Calculated properties

GGA-PBEsol gives Al3N2P (P3m1, #156) a Debye temperature from elastic wave velocities of 609.2 K.
MACE-MPA-0 (machine-learned potential) gives CsRbO6Br2 (R3m) (remark: doubtful: it relaxed to a cell whose proportions differ from the given one's by over 8%) a Debye temperature from elastic wave velocities of 175.1 K.
GGA-PBEsol predicts that C3Ta2Zr (Immm, #71) has a Debye temperature from elastic wave velocities of 626.7 K.
r²SCAN gives hexagonal close-packed Lu a Debye temperature from elastic wave velocities of 186.9 K. When it is measured, the Debye temperature is 183.2 K (calorimetric, value at 0 K).
PET-OMat-S (machine-learned potential) predicts that In3P2Sb (Imm2, #44) has a Debye temperature from elastic wave velocities of 247.8 K.